Calculated properties

Crystal	Symmetry	Method	Remark	Result	expt.
LiMn5Ge2	R3m	DFT (PBE)	-	largest atomic moment 2.91 μB; magnetisation 0.24 T; size of the spin polarisation at Fermi level 100 %	-
EuCdO2	R-3m	DFT (r2SCAN)	the magnetic order is undecided	largest atomic moment 6.59 μB; magnetisation 1.35 T; size of the spin polarisation at Fermi level 91 %; lead of parallel spins over the best other order 1 meV per magnetic atom	-
gamma-manganese oxyhydroxide	P21/c	DFT (r2SCAN)	-	largest atomic moment 3.18 μB; magnetisation 0.00 T; lead of parallel spins over the best other order -69.8 meV per magnetic atom	-
AlB12C2	Cm	DFT (r2SCAN)	-	largest atomic moment 0.20 μB; magnetisation 0.00 T; lead of parallel spins over the best other order -48 meV per magnetic atom	-
Zr3Ta5V16	P-43m	DFT (r2SCAN)	the magnetic order is undecided	largest atomic moment 0.18 μB; magnetisation 0.12 T; size of the spin polarisation at Fermi level 8 %; lead of parallel spins over the best other order 1 meV per magnetic atom	-
CdI2-type titanium dibromide	P-3m1	rev-vdW-DF2	-	largest atomic moment 1.27 μB; magnetisation 0.00 T; size of the spin polarisation at Fermi level 0.0 %; lead of parallel spins over the best other order -73 meV per magnetic atom	-
Sr2ZrReO6	P21/c	DFT (r2SCAN)	-	largest atomic moment 1.23 μB; magnetisation 0.00 T; lead of parallel spins over the best other order -437 meV per magnetic atom	-
spinel CaMn2O4	I41/amd	r2SCAN+U	-	largest atomic moment 3.34 μB; magnetisation 0.00 T	CaMn2O4 (orthorhombic, Pbcm): ordered moment 3.6 μB (for Mn, 4.2 K)
TlCrCl3	C2/c	DFT (r2SCAN)	-	largest atomic moment 3.37 μB; magnetisation 0.00 T; lead of parallel spins over the best other order -42 meV per magnetic atom	-
CaMnPH	P4/nmm	DFT (r2SCAN)	-	largest atomic moment 3.57 μB; magnetisation 0.00 T; lead of parallel spins over the best other order -481 meV per magnetic atom	-
NaFe2O3	Pc	r2SCAN+U	-	largest atomic moment 3.91 μB; magnetisation 0.00 T; lead of parallel spins over the best other order -37 meV per magnetic atom	-
La2MnPdO6	P21/c	DFT (PBE)	-	largest atomic moment 2.40 μB; magnetisation 0.26 T; size of the spin polarisation at Fermi level 19 %; lead of parallel spins over the best other order 3 meV per magnetic atom	-
RbLaEuF6	P3	DFT (r2SCAN)	the magnetic order is undecided	largest atomic moment 6.77 μB; magnetisation 0.57 T; lead of parallel spins over the best other order 0.0 meV per magnetic atom	-
Li2MoFeAs2	P-4m2	DFT (r2SCAN)	the magnetic order is undecided	largest atomic moment 2.64 μB; magnetisation 0.00 T; size of the spin polarisation at Fermi level 0.0 %; lead of parallel spins over the best other order -1 meV per magnetic atom	-
BaTb2NiO5	Immm	DFT (r2SCAN)	4f moments left out	largest atomic moment 1.53 μB; magnetisation 0.00 T; lead of parallel spins over the best other order -87 meV per magnetic atom	-
Gd6Co2Sn	Immm	DFT (PBE)	-	largest atomic moment 7.02 μB; magnetisation 2.15 T; size of the spin polarisation at Fermi level 16 %	-